DFT results

Calculations on Gd3Si5 on SiGe(001) with r²SCAN with HSE06 band edges (remark: 4f levels left out) yield a Schottky barrier height for electrons of 0.364 eV and a Schottky barrier height for holes of 0.670 eV.
Calculations on a film of Hf(0001) on Si3Ge(112) [diamond structure (110)] with r²SCAN+rVV10 with HSE06 band edges (remark: this method failed a lab check: a barrier's change between two metals on one substrate) yield a Schottky barrier height for electrons of 0.34 eV and a Schottky barrier height for holes of 0.49 eV.
With r²SCAN+rVV10 with HSE06 band edges, we obtain for a film of Pd(110) on AlAs(110) (remark: this method failed a lab check: a barrier's change between two metals on one substrate) a Schottky barrier height for electrons of 1.23 eV and a Schottky barrier height for holes of 0.75 eV. When Pd on AlAs is measured, the Schottky barrier for electrons is 1 eV (300 K, n-type, highest reported value).
With r²SCAN+rVV10 with HSE06 band edges, we obtain for Na(110) on top of LaScO3(100) (orthorhombic perovskite type) a Schottky barrier height for electrons of 1.42 eV.
With r²SCAN+rVV10 with HSE06 band edges, we obtain for monolayer WSSe (Se side down) on TiS2 (remark: this method failed a lab check: a barrier's change between two contacts, against spectra) a Schottky barrier height for electrons of 1.97 eV and a Schottky barrier height for holes of -0.0380 eV.
Calculations on a film of Co2AlSi2(11-20) on hexagonal MoS2(0001) with r²SCAN+rVV10 with HSE06 band edges (remark: this method failed a lab check: a barrier's change between two metals on one substrate) yield a Schottky barrier height for electrons of 0.51 eV and a Schottky barrier height for holes of 0.93 eV.
Calculations on 4H-SiC(000-1) with an YPt3 overlayer with r²SCAN with HSE06 band edges (remark: this method failed its lab check) yield a Schottky barrier height for electrons of 1.18 eV and a Schottky barrier height for holes of 1.96 eV.
Calculations on Fm-3m Au(110) on Fm-3m PbF2(111), fit 2 with r²SCAN+rVV10 with HSE06 band edges (remark: this method failed a lab check: a barrier's change between two metals on one substrate) yield a Schottky barrier height for electrons of 2.56 eV and a Schottky barrier height for holes of 2.87 eV.
Calculations on N-terminated diamond(100) with a Mo overlayer with r²SCAN with HSE06 band edges (remark: this method failed its lab check) yield a Schottky barrier height for electrons of 3.34 eV and a Schottky barrier height for holes of 1.96 eV.
Calculations on diamond(111) with a ScCo overlayer with r²SCAN with HSE06 band edges (remark: this method failed its lab check) yield a Schottky barrier height for electrons of 3.93 eV and a Schottky barrier height for holes of 1.37 eV.
With r²SCAN+rVV10 with HSE06 band edges, we obtain for a film of PtCoO2(01-12) on cubic C(110) (remark: this method failed a lab check: a barrier's change between two metals on one substrate) a Schottky barrier height for electrons of 3.73 eV and a Schottky barrier height for holes of 1.57 eV.
With r²SCAN with HSE06 band edges, we obtain for ScGa on Si(111) (remark: this method failed its lab check) a Schottky barrier height for electrons of 0.27 eV and a Schottky barrier height for holes of 0.85 eV.
With r²SCAN with HSE06 band edges, we obtain for Zr2Cu on GaN(0001) (remark: this method failed its lab check) a Schottky barrier height for electrons of 1.24 eV and a Schottky barrier height for holes of 1.91 eV.
Calculations on a film of PdTe(0001) on B6As(0001) with r²SCAN+rVV10 with HSE06 band edges (remark: this method failed a lab check: a barrier's change between two metals on one substrate) yield a Schottky barrier height for electrons of 1.59 eV and a Schottky barrier height for holes of 1.80 eV.
Calculations on a film of V3S(110) on Ba2ZrO4(001) with r²SCAN+rVV10 with HSE06 band edges (remark: this method failed a lab check: a barrier's change between two metals on one substrate) yield a Schottky barrier height for electrons of 0.54 eV and a Schottky barrier height for holes of 4.07 eV.
Calculations on a film of Ag(100) on BaSe(100) with r²SCAN+rVV10 with HSE06 band edges (remark: this method failed a lab check: a barrier's change between two metals on one substrate) yield a Schottky barrier height for electrons of 0.61 eV and a Schottky barrier height for holes of 2.06 eV.